First-principles data

- tetragonal DyVO4 [I41/amd, no. 141]: vdW-DF3-opt2 volume of the unit cell (24 atoms) 319.0 Å³, volume per atom 13.29 Å³
- cubic In2O [Pn-3m, no. 224]: r2SCAN volume of the unit cell 127.5 Å³, number of formula units Z 2, volume per atom 21.25 Å³
- monoclinic Y7AlSi8O28 [P2, no. 3]: PBE0 volume of the unit cell 550.0 Å³, number of formula units Z 1
- cubic Al4Sb3P [P-43m, no. 215]: r2SCAN volume of the unit cell (8 atoms) 216.1 Å³
- tetragonal Ta4NiSi [P4/mcc, no. 124]: r2SCAN+rVV10 volume of the unit cell (12 atoms) 187.7 Å³, volume per atom 15.64 Å³
- trigonal V2Ru3Si [P-3m1, no. 164]: r2SCAN volume of the unit cell 77.88 Å³, number of atoms in the cell 6
- rock-salt RbCl [Fm-3m]: PBEsol volume of the unit cell 279.9 Å³, number of atoms in the cell 8
- hexagonal KBaAs [P63/mmc, no. 194]: r2SCAN+rVV10 volume of the unit cell (6 atoms) 196.5 Å³